Simulation summary

Calculations on a Sr₂In₂O₅(100) (Ima2)/GeTe(100) (Fm3̄m) junction with r2SCAN+rVV10 yield a work of separation of 2.18 J/m², a shortest distance across of 1.78 Å and an interface dipole of -0.911 eV.